Calculated properties

At the r2SCAN+rVV10 level, C4H6N2O4 in P-1 shows an elastic stiffness C11 of 44.8 GPa, an elastic stiffness C12 of 15.6 GPa, an elastic stiffness C13 of 18.1 GPa, an elastic stiffness C22 of 57.3 GPa, an elastic stiffness C23 of 10.4 GPa and an elastic stiffness C33 of 24.0 GPa.
At the hybrid DFT (HSE06) level, Ga2Si2O7 in C2/m shows a computed band gap of 5.74 eV.
According to r2SCAN+rVV10, Fd-3m MgAl2O4(100) on Fm-3m Au(100) (remark: this method missed its lab check) has a static relative permittivity of the film normal to the interface of 7.97.
According to DFT (r2SCAN), Ga3 In2 P3 Se1 Te2 in No. 25 (remark: doubtful) has an effective mass of electrons of 0.13 m_0.
According to DFT (r2SCAN), Ca1 Cu1 in No. 63 (at the lattice parameters of SrCu) has a softest optical mode frequency at q = 0 (negative if unstable) of 96.81 cm⁻¹, a λ_e-ph of 0.275 and a conduction-electron mean free path at room temperature of 13.62 nm.
According to DFT (r2SCAN), Al1 In1 La1 Y1 in No. 99 has a V_zz at the La nucleus of -4.25 ×10²¹ V/m², an asymmetry parameter of the electric field gradient at La of 0.00, a La quadrupolar coupling magnitude of 21.2 MHz, a max. NQR freq. (La) of 4.54 MHz, a V_zz at the Y nucleus of 1.91 ×10²¹ V/m² and an asymmetry parameter of the electric field gradient at Y of 0.00.
According to DD-RSH-CAM, H2 K1 N1 in No. 11 has a computed band gap of 5.82 eV.
According to r2SCAN with HSE06 band edges, the Zr_Y defect in O4 Rb2 Tb1 Y1 in No. 164 (growth conditions giving the lowest defect formation energy) (remark: further charges may be stable) has a ΔE_f(q = +1) with the Fermi energy at the VBM of -3.23 eV and a ΔE_f(q = 0) with the Fermi energy at the VBM of 1.22 eV.
At the r2SCAN+rVV10 level, C20H22B2N2O14 in P-1 shows a 2p orbital population per C atom (occupied states) of 2.6, a mean energy of the filled carbon 2p states measured from the valence band edge of -4.65 eV, a 1s orbital population per H atom (occupied states) of 0.5, a mean energy of the filled hydrogen 1s states measured from the valence band edge of -6.09 eV, a 2p orbital population per B atom (occupied states) of 1.3 and a mean energy of the filled boron 2p states measured from the valence band edge of -4.15 eV.
At the hybrid DFT (HSE06) level, Mg2 S1 Se1 in No. 166 shows a computed band gap of 2.88 eV.
According to DFT (r2SCAN), the neutral V_Ta defect in C3 N1 Ta4 in No. 221 (Ta-rich chemical potential, lattice site 3c, frac. coords. [0, 0.5, 0.5]) has an E_f (unrelaxed) of 2.41 eV and a net magnetic moment change Δμ of 0.0 μB.
At the PET-OMAD-S (machine-learned potential) level, the Mg_Ga defect (site 1 of 4) in Al1 As1 Ga2 Sb2 in No. 6 (on 1 of 8 sublattice sites) shows a substitution energy of 0.55 eV.